DFT results

compound; space group; case; method; remark; result
orthorhombic ZnGeN2; Pna21; Ge vacancy; r²SCAN with HSE06 band edges; further charges may be stable; "(3+/4+) defect level above the top of the valence band 0.43 eV; (3+/4+) defect level below the bottom of the conduction band 2.82 eV; (2+/3+) defect level above the top of the valence band 0.57 eV; (2+/3+) defect level below the bottom of the conduction band 2.68 eV; (+/2+) defect level above the top of the valence band 1.23 eV; (+/2+) defect level below the bottom of the conduction band 2.02 eV"
zinc-blende ZnSe; -; nitrogen–vacancy complex (N_{Se}–V_{Zn}); r²SCAN; "the host may rearrange around N_Se–v_Zn(+1); N_Se–v_Zn can rearrange into a lower defect"; (2−/+) defect level above the top of the valence band 0.30 eV
anatase (TiO2); -; strontium substitutional on titanium; HSE; further charges may be stable; "(2−/0) defect level above the top of the valence band 1.63 eV; (2−/0) defect level below the bottom of the conduction band 2.03 eV"
chalcopyrite AgGaS2; No. 122; gallium monovacancy; r²SCAN with HSE06 band edges; further charges may be stable; "(+/2+) defect level above the top of the valence band 0.01 eV; (+/2+) defect level below the bottom of the conduction band 2.24 eV; (2−/−) defect level above the top of the valence band 1.14 eV; (2−/−) defect level below the bottom of the conduction band 1.11 eV"
ternary skutterudite Ge3Ir2S3; -; sulfur monovacancy, 18f site at (0.03, 0.19, 0.83); r²SCAN with HSE06 band edges; further charges may be stable; "(−/0) defect level above the top of the valence band 1.27 eV; (−/0) defect level below the bottom of the conduction band 0.32 eV"
diamond cubic Si; -; vacancy–hydrogen complex (V_{Si}–H_{i}); r²SCAN; -; "(0/+) defect level above the top of the valence band 0.06 eV; (−/0) defect level above the top of the valence band 0.54 eV"
InAsS3; No. 36; native sulfur interstitial; HSE; -; "(0/2+) defect level above the top of the valence band 0.58 eV; (0/2+) defect level below the bottom of the conduction band 0.92 eV"
β-Tl2TeO3; -; hydrogen at an interstitial site; DD-RSH-CAM; -; "(−/+) defect level above the top of the valence band 3.07 eV; (−/+) defect level below the bottom of the conduction band 0.47 eV"
4H-SiC; P63mc; interstitial W; DD-RSH-CAM; -; "(3+/4+) defect level above the top of the valence band 0.28 eV; (3+/4+) defect level below the bottom of the conduction band 3.08 eV; (2+/3+) defect level above the top of the valence band 0.72 eV; (2+/3+) defect level below the bottom of the conduction band 2.64 eV; (+/2+) defect level above the top of the valence band 1.31 eV; (+/2+) defect level below the bottom of the conduction band 2.05 eV"
SrGaAlS4; P4/nbm; Al vacancy; r²SCAN with HSE06 band edges; further charges may be stable; "(2+/3+) defect level above the top of the valence band 0.15 eV; (2+/3+) defect level below the bottom of the conduction band 3.60 eV; (+/2+) defect level above the top of the valence band 0.74 eV; (+/2+) defect level below the bottom of the conduction band 3.01 eV; (−/+) defect level above the top of the valence band 1.64 eV; (−/+) defect level below the bottom of the conduction band 2.10 eV"
Mg3CdTe4; No. 215; tellurium monovacancy; HSE; -; "(0/2+) defect level above the top of the valence band 1.48 eV; (0/2+) defect level below the bottom of the conduction band 1.28 eV; (−/0) defect level above the top of the valence band 2.57 eV; (−/0) defect level below the bottom of the conduction band 0.19 eV"
Na2PtH6; No. 225; native hydrogen interstitial; r²SCAN with HSE06 band edges; -; "(0/+) defect level above the top of the valence band 3.15 eV; (0/+) defect level below the bottom of the conduction band 1.46 eV; (−/0) defect level above the top of the valence band 3.80 eV; (−/0) defect level below the bottom of the conduction band 0.81 eV"